First-principles data

- monoclinic Ag7Al3 (C2/m, #12): DFT (r2SCAN) states at the Fermi level per eV per atom of its element (Ag 4d) 0.048, states at the Fermi level per eV per atom of its element (Al 3p) 0.45
- triclinic LiH2C5O4 (P-1, #2), n-type carriers: HSE06 + spin-orbit coupling (remark: The electrons are so heavy that they may hop rather than move in bands, which the calculation assumes) highest power factor over relaxation time (300 K) 6.2 ×10¹⁰ W/(m K² s), highest power factor over relaxation time (600 K) 4.5 ×10¹⁰ W/(m K² s), highest power factor over relaxation time (900 K) 3.2 ×10¹⁰ W/(m K² s)
- trigonal Y3Ir5Cu (P-3m1, #164): DFT (r2SCAN) density 13.60 g/cm³, energy above competing phases -8 meV/atom, cohesive energy 6.54 eV/atom, states at Fermi level 0.59 per eV per atom
- monoclinic K2NaGaBr4 (P2/m, #10): r2SCAN+rVV10 electrons per atom (filled shells, K 3p) 6.0, band centre from the valence band top (filled shells, K 3p) -12.77 eV, electrons per atom (filled shells, Ga 4s) 1.9, band centre from the valence band top (filled shells, Ga 4s) -2.78 eV, electrons per atom (filled shells, Ga 4p) 0.9, electrons per atom (filled shells, Br 4p) 5.6